Calculated properties

According to r²SCAN, the Ti-Co-Al compound Ti2CoAl3 in P63/mmc has a stiffness coefficient c11 of 263 GPa, a stiffness coefficient c12 of 63.2 GPa, a stiffness coefficient c13 of 73.4 GPa, a stiffness coefficient c33 of 270 GPa and a stiffness coefficient c44 of 103 GPa. At the r2SCAN with spin–orbit coupling level, electrons in the conduction band of strontium lanthanum selenide (SrLa2Se4) in I-42d shows a peak relaxation-time-normalized power factor at 300 K of 16 ×10¹⁰ W/(m K² s), a peak relaxation-time-normalized power factor at 600 K of 34 ×10¹⁰ W/(m K² s) and a peak relaxation-time-normalized power factor at 900 K of 43 ×10¹⁰ W/(m K² s). According to r2SCAN+U, rubidium cobalt oxide (Rb2CoO3) in Cmce has an energy above the convex hull of 0.0 meV/atom and a calculated density of 4.06 g cm⁻³. According to r2SCAN+rVV10, VSe4Br in C2/c has an enthalpy of formation of -0.48 eV atom⁻¹.